Computed values

Compound, Space group, Method, Result
BNbO4, F-43m, SOGGA11, unit-cell volume 440.3 Å³; number of atoms in the cell 24
GaAlP2, P-4m2, PBE+D3, unit-cell volume 82.31 Å³; number of atoms in the cell 4
TaVO5, C2/c, r²SCAN+U, cell volume V 401.0 Å³; number of formula units Z 4
Mo4N3, P63/mmc, r²SCAN, volume of the conventional unit cell 152.3 Å³; number of formula units Z 2
Mo6B3C, Amm2, r²SCAN, cell volume V (Z = 2) 224.5 Å³
ZrSiN2O, Cm, MACE-MPA-0 (machine-learned potential), volume of the conventional unit cell (20 atoms) 295.8 Å³
BaCa2Zn11, Immm, GGA-PBEsol, cell volume V (28 atoms) 515.1 Å³
NbPt5Zn2, I4/mmm, r²SCAN, cell volume 239.8 Å³; number of atoms in the cell 16
LaSc6GaN8, C2/m, GGA-PBEsol, cell volume V 382.2 Å³; number of formula units Z 2
KSrAs, P-6m2, HSE, unit cell volume (Z = 1) 123.7 Å³
GdScS3, Pnma, r²SCAN, conventional cell volume (Z = 4) 431.2 Å³
Sn3SiC4, P-43m, GGA-PBE, unit cell volume (8 atoms) 120.1 Å³
PdNiGe2, Pmc21, PET-OMat-S (machine-learned potential), conventional cell volume (8 atoms) 120.9 Å³
SrCa2Y6O12, P-6, r²SCAN, unit cell volume 298.6 Å³; number of atoms in the cell 21
Pd2Au7, P-31m, GGA-PBEsol, unit-cell volume (9 atoms) 147.7 Å³; volume per atom 16.41 Å³
CaOsO2Te, P4/mmm, GGA-PBE, unit cell volume 92.66 Å³; number of formula units Z 1; volume per atom 18.53 Å³
La2O2ClBr, P4mm, SOGGA, volume of the conventional unit cell 117.6 Å³; number of formula units Z 1
NaAgO, F-43m, GGA-PBEsol, unit cell volume (Z = 4) 174.2 Å³; volume per atom 14.52 Å³
Mo2S3Se, C2/m, DFT-LDA, cell volume 422.8 Å³; number of formula units Z 4
Mn2FeHf3Sb6, P-31m, GGA-PBEsol, unit cell volume (12 atoms) 250.6 Å³; volume per atom 20.89 Å³
YSc2AlN4, C2/m, GGA-PBE, unit-cell volume (Z = 2) 187.1 Å³
Sn3S2Se2Te2, P3m1, optB88-vdW, conventional cell volume 254.7 Å³; number of atoms in the cell 9
Pd3Al, P6_3/mmc, r²SCAN+rVV10, volume of the conventional unit cell 115.0 Å³; number of atoms in the cell 8; volume per atom 14.38 Å³
CsNaAg2F5, P4/mmm, r²SCAN, volume of the unit cell 146.4 Å³; number of atoms in the cell 9